Calculated properties

Ag2InGaO4 (P2/m), temperature: 300, mass of: Ga, mass: 114.8 | Boltzmann equation in the hybrid HSE06, with Ga's mass set to 114.8 | mean lattice thermal conductivity at 300 K by the Boltzmann equation in HSE06, with one element's mass changed: 13.33 W/(m K) | lattice thermal conductivity in its best direction at 300 K by the Boltzmann equation in HSE06, with one element's mass changed: 21.36 W/(m K) | lattice thermal conductivity in its worst direction at 300 K by the Boltzmann equation in HSE06, with one element's mass changed: 8.70 W/(m K) | ratio of the best direction's lattice thermal conductivity to the worst's at 300 K by the Boltzmann equation in HSE06, with one element's mass changed: 2.45 | mean lattice thermal conductivity with one isotope of each element at 300 K by the Boltzmann equation in HSE06, with one element's mass changed: 13.42 W/(m K) | mean width of the phonons, as a share of their frequency, at 300 K by the Boltzmann equation in HSE06, with one element's mass changed: 2.24 %